## Ge2S3 (R-3m)
rVV10 results
unit cell volume (hexagonal axes): 303.1 Å³
number of atoms in the cell: 15
volume per atom: 20.20 Å³

## MgPb3S4 (C2/m)
DFT-PBEsol results
unit cell volume: 378.9 Å³
number of formula units Z: 2

## Ir7Nb5 (Pmm2)
DFT (r2SCAN) results
unit cell volume (Z = 1): 187.2 Å³

## As2Ni3Pd3Si (P-62m)
DFT (r2SCAN) results
unit cell volume: 120.4 Å³
number of formula units Z: 1

## MoO6W (P4cc)
PET-MAD-S 1.6 (machine-learned potential) results
unit cell volume: 218.6 Å³
number of formula units Z: 2

## Ba7F48Ir8Pd (P1)
DFT (r2SCAN) results
unit cell volume: 921.6 Å³
number of formula units Z: 1

## CdCl3Li (C2/m)
DFT (r2SCAN) results
unit cell volume: 452.8 Å³
number of atoms in the cell: 20

## Cd2SSe (P-4m2)
MACE-MPA-0 (machine-learned potential) results
unit cell volume: 112.8 Å³
number of formula units Z: 1

## N2O7Pt (P21/c)
HSE06+D3 results
unit cell volume (80 atoms): 990.4 Å³

## Pt4BSi (C2/m)
MACE-MPA-0 (machine-learned potential) results
unit cell volume (12 atoms): 173.1 Å³

## AgLiSe (P21)
PET-OMat-S+D3(BJ) (machine-learned potential) results
remark: doubtful
unit cell volume: 213.0 Å³
number of formula units Z: 4

## As2In4PSb (Pm)
DFT-PBEsol results
unit cell volume: 237.5 Å³
number of formula units Z: 1
volume per atom: 29.68 Å³

## ordered Rb0.5K0.5ClF6 (R-3)
hybrid DFT (HSE06) results
unit cell volume (hexagonal axes): 752.1 Å³
number of atoms in the cell: 48

## rhombohedral KNbO3
DFT (r2SCAN) results
unit cell volume (hexagonal axes, Z = 3): 195.2 Å³
volume per atom: 13.01 Å³

## As3B12BiP6Sb2 (Pm)
GFN1-xTB (tight binding) results
unit cell volume (Z = 1): 323.4 Å³
volume per atom: 13.47 Å³

## Ba2MnO3 (P-3m1)
hybrid DFT (HSE06) results
unit cell volume (Z = 1): 103.0 Å³

## In5Al2SbAs6 (Imm2)
DFT-PBEsol results
unit cell volume: 767.0 Å³
number of formula units Z: 2
volume per atom: 27.39 Å³

## Li2O (Pn-3m)
DFT-PBEsol results
unit cell volume: 72.21 Å³
number of formula units Z: 2
volume per atom: 12.03 Å³

## N4P3Sb (Cm)
DFT-PBEsol results
unit cell volume (Z = 2): 239.7 Å³

## Li2RaSe4Sn (I-42m)
MS-PBEl results
unit cell volume: 462.1 Å³
number of formula units Z: 2

## CoMg2Sn (P63/mmc)
DFT (r2SCAN) results
unit cell volume: 144.2 Å³
number of atoms in the cell: 8
volume per atom: 18.02 Å³

## MgSe3Zn2 (P3m1)
DFT (r2SCAN) results
unit cell volume (Z = 1): 143.1 Å³

## L12 Ni3Sn (Pm-3m)
SevenNet-l3i5 (machine-learned potential) results
unit cell volume (Z = 1): 51.71 Å³

## InP3Sb2 (P-6m2)
MACE-MPA-0 (machine-learned potential) results
unit cell volume: 165.6 Å³
number of atoms in the cell: 6

## layered α-AlLiO2
r2SCANh results
unit cell volume (hexagonal axes, Z = 3): 95.04 Å³

## LaAg5Zn7 (C2)
PET-OMAD-S (machine-learned potential) results
unit cell volume (26 atoms): 443.9 Å³

## body-centered tetragonal NbO2 (I41/a)
PBE0 results
unit cell volume: 1117 Å³
number of formula units Z: 32

## cubic SrF2 (Fm-3m)
revPBE+D3 results
unit cell volume (12 atoms): 201.1 Å³

## ordered GaSe0.5S0.5 (P21/m)
PET-OMAD-S+D3(BJ) (machine-learned potential) results
unit cell volume (8 atoms): 173.3 Å³

## C12CuGe4Mo9Ti6Zn (P3)
DFT (r2SCAN) results
unit cell volume: 391.7 Å³
number of atoms in the cell: 33

## ordered Cs0.5RbNa1.5P (R-3m)
MACE-MPA-0 (machine-learned potential) results
unit cell volume (hexagonal axes, 24 atoms): 894.7 Å³

## Ge2Pd5Y (Immm)
DFT-PBEsol results
unit cell volume: 266.2 Å³
number of atoms in the cell: 16